RbBaYWO6 (space group F-43m), temperature: 300 by Boltzmann equation in r2SCAN → mean lattice thermal conductivity at 300 K by the Boltzmann equation in r2SCAN 3.37 W/(m K), lattice thermal conductivity in its worst direction at 300 K by the Boltzmann equation in r2SCAN 3.37 W/(m K), ratio of the best direction's lattice thermal conductivity to the worst's at 300 K by the Boltzmann equation in r2SCAN 1.00, mean width of the phonons, as a share of their frequency, at 300 K by the Boltzmann equation in r2SCAN 2.58 %, share of the lattice thermal conductivity that is tunnelling between modes at 300 K by the Boltzmann equation in r2SCAN 8.21 %
monoclinic radium indium telluride (RaIn4Te7) (space group Pc, No. 7), temperature: 300 by Boltzmann equation in r2SCAN → mean lattice thermal conductivity at 300 K by the Boltzmann equation in r2SCAN 0.23 W/(m K), lattice thermal conductivity in its worst direction at 300 K by the Boltzmann equation in r2SCAN 0.20 W/(m K), ratio of the best direction's lattice thermal conductivity to the worst's at 300 K by the Boltzmann equation in r2SCAN 1.41, mean width of the phonons, as a share of their frequency, in r2SCAN at 300 K 4.3 %, share of the lattice thermal conductivity that is tunnelling between modes in r2SCAN at 300 K 41 %
cubic indium molybdenum nitride (In2MoN4) (space group Fd-3m, No. 227), temperature: 300, grain: 20 by Boltzmann equation in r2SCAN+rVV10 → mean lattice thermal conductivity at 300 K by the Boltzmann equation in r2SCAN 17.54 W/(m K), lattice thermal conductivity in its worst direction at 300 K by the Boltzmann equation in r2SCAN 17.54 W/(m K), ratio of the best direction's lattice thermal conductivity to the worst's at 300 K by the Boltzmann equation in r2SCAN 1.00, mean width of the phonons, as a share of their frequency, at 300 K by the Boltzmann equation in r2SCAN 1.82 %, share of the lattice thermal conductivity that is tunnelling between modes at 300 K by the Boltzmann equation in r2SCAN 2.94 %, mean lattice thermal conductivity in r2SCAN with dispersion forces at 300 K in grains of 20 nm 4.27 W/(m K)
orthorhombic Cd3Te2Se (space group Imm2, No. 44), temperature: 300 by Boltzmann equation in r2SCAN+rVV10 → mean lattice thermal conductivity at 300 K by the Boltzmann equation in r2SCAN 3.91 W/(m K), lattice thermal conductivity in its worst direction at 300 K by the Boltzmann equation in r2SCAN 3.65 W/(m K), ratio of the best direction's lattice thermal conductivity to the worst's at 300 K by the Boltzmann equation in r2SCAN 1.12, mean width of the phonons, as a share of their frequency, at 300 K by the Boltzmann equation in r2SCAN 3.48 %, share of the lattice thermal conductivity that is tunnelling between modes at 300 K by the Boltzmann equation in r2SCAN 2.67 %
monoclinic Ge2Te3 (space group C2, No. 5), temperature: 300 by Boltzmann equation in r2SCAN+D4 → mean lattice thermal conductivity at 300 K by the Boltzmann equation in r2SCAN 0.48 W/(m K), lattice thermal conductivity in its worst direction at 300 K by the Boltzmann equation in r2SCAN 0.34 W/(m K), ratio of the lattice thermal conductivity in r2SCAN with dispersion forces at 300 K in the best direction to that in the worst 1.69, mean width of the phonons, as a share of their frequency, in r2SCAN with dispersion forces at 300 K 2.7 %, share of the lattice thermal conductivity that is tunnelling between modes at 300 K by the Boltzmann equation in r2SCAN 13.00 %
rhombohedral ordered Ga0.2Al0.8N (space group R3m, No. 160), temperature: 300, grain: 20 by Boltzmann equation in r2SCAN → mean lattice thermal conductivity at 300 K by the Boltzmann equation in r2SCAN 138.59 W/(m K), lattice thermal conductivity in its worst direction at 300 K by the Boltzmann equation in r2SCAN 68.35 W/(m K), ratio of the best direction's lattice thermal conductivity to the worst's at 300 K by the Boltzmann equation in r2SCAN 2.54, mean width of the phonons, as a share of their frequency, at 300 K by the Boltzmann equation in r2SCAN 0.20 %, share of the lattice thermal conductivity that is tunnelling between modes at 300 K by the Boltzmann equation in r2SCAN 0.00 %, mean lattice thermal conductivity in r2SCAN at 300 K in grains of 20 nm 22.0 W/(m K)
Ag2Pd3Se4 (space group P21/c), temperature: 300 by Boltzmann equation in r2SCAN (remark: without scattering by electrons) → mean lattice thermal conductivity at 300 K by the Boltzmann equation in r2SCAN 1.21 W/(m K), lattice thermal conductivity in its worst direction at 300 K by the Boltzmann equation in r2SCAN 1.09 W/(m K), ratio of the best direction's lattice thermal conductivity to the worst's at 300 K by the Boltzmann equation in r2SCAN 1.31
Zn2AuAlTe4 (space group Pmn21), temperature: 300 by Boltzmann equation in r2SCAN+rVV10 → mean lattice thermal conductivity at 300 K by the Boltzmann equation in r2SCAN 1.24 W/(m K), lattice thermal conductivity in its worst direction at 300 K by the Boltzmann equation in r2SCAN 1.03 W/(m K), ratio of the best direction's lattice thermal conductivity to the worst's at 300 K by the Boltzmann equation in r2SCAN 1.34, mean width of the phonons, as a share of their frequency, at 300 K by the Boltzmann equation in r2SCAN 3.23 %, share of the lattice thermal conductivity that is tunnelling between modes at 300 K by the Boltzmann equation in r2SCAN 8.42 %